Q: What does DFT (PBE) give for Sr2LaTaAs4 in C2/m?
A: The volume of the unit cell is 427.0 Å³ and the number of atoms in the cell is 16.

Task: estimate the DFT (r2SCAN) result for In2Al5As4P3 in R3m.
Answer: unit-cell volume (hexagonal axes) 979.7 Å³ and number of atoms in the cell 42

Q: What does r2SCAN+rVV10 give for Bi10MnTe7 in P3m1?
A: The volume of the conventional unit cell (18 atoms) is 609.5 Å³ and the volume per atom is 33.86 Å³.

Q: What does r2SCAN+U give for NaCrVO4 in Cmc2_1?
A: The cell volume is 277.5 Å³ and the number of atoms in the cell is 28.